Q: What does r2SCAN give for BaMg$_{2}$Ag$_{4}$Al (space group R$\bar{3}$m)?
A: The V/N is 23 A^3/atom.